Simulation summary

Within HSE06, Cl on O's site in Ga4SiO8 [C2/m] (site 4i at 0.35 0 0.54) is found to have a (0/+) charge transition level above the VBM of 3.79 eV, a (0/+) charge transition level below the CBM of 0.80 eV, a (-/0) charge transition level above the VBM of 4.18 eV and a (-/0) charge transition level below the CBM of 0.41 eV. Within r2SCAN, TmRh3B [Pm-3m] is found to have a bulk modulus B_0 of 202 GPa.